Simulation summary

## orthorhombic ZrSiGe2 (Amm2, No. 38)
PET-OMat-S (machine-learned potential) results
unit-cell volume: 168.2 Å³
number of formula units Z: 2

## orthorhombic Ba3Al3Si2 (Cmcm, No. 63)
r2SCAN results
unit-cell volume: 956.2 Å³
number of formula units Z: 4

## InSbSe3 (C2/m)
vdW-DF-C09 results
unit-cell volume: 521.8 Å³
number of atoms in the cell: 20

## monoclinic CoPtCu4Al (Pm, No. 6)
EAM (force field) results
unit-cell volume (Z = 2): 177.5 Å³